Simulation summary

According to r2SCAN, BeCsF₆Gd in P2₁/m has a volume per atom of 15.1 Å³ per atom.
According to PET-OMat-S (machine-learned potential), SrAg3Ga in I4mm has a volume per atom of 23.4 Å³ per atom.
According to SCAN, CoNSc₃ in Pm3̄m (remark: doubtful) has a volume per atom of 16.6 Å³ per atom.
According to PET-OMAD-S (machine-learned potential), CGeSn in Ima2 has a volume per atom of 17.7 Å³ per atom.
At the PBEsol level, Al₈Fe₉In₄ in P1 (under biaxial strain of +1.5% in the (100) plane) shows a volume per atom of 14.6 Å³ per atom.
At the optB88-vdW level, Y2ScPt6Pd3 in C2/m (+1.5% biaxial strain in the (010) plane) shows a volume per atom of 17.4 Å³ per atom.
At the r2SCAN level, Ga₃La₂Pd₄Sn in P4̄m2 shows a volume per atom of 20.4 Å³ per atom.
At the r2SCAN level, In3AsP2 in Cc shows a volume per atom of 26.6 Å³ per atom.